First-principles data

crystal, space group, functional, result
BiCmS₃, "Pnma, No. 62", r²SCAN, net magnetic moment 0.00 μB per formula unit
CmTeCl, "P4/nmm, No. 129", r2SCAN+rVV10, net magnetic moment 7 μB per formula unit; magnetization 1.03 T
ScCmO₄, "P4/mmm, No. 123", r²SCAN, net magnetic moment 5 μB per formula unit; magnetization 0.83 T; spin polarisation at the Fermi level 100 %
LiCmTiO₄, "P4/nmm, No. 129", r²SCAN, net magnetic moment 0.00 μB per formula unit